DFT results

formula  symmetry  functional  unit cell volume (Z = 2) [Å³]
Sc6WGe  Amm2  r2SCAN  353.6